Within HSE06 with spin-orbit coupling where it matters, at 300 K, orthorhombic ZnGeN2 (space group Pna21) (carriers: holes) is found to have a density-of-states mass of the holes in HSE06 of 1.57 mₑ.
triclinic YBO₃ (space group P1̄) (T = 300 K) was studied in DFT-r2SCAN, where its lattice thermal conductivity within one 100 nm grain (a) equals 3.1 W/(m K), its lattice thermal conductivity within one 100 nm grain (b) equals 3.1 W/(m K) and its lattice thermal conductivity within one 100 nm grain (c) equals 2.9 W/(m K).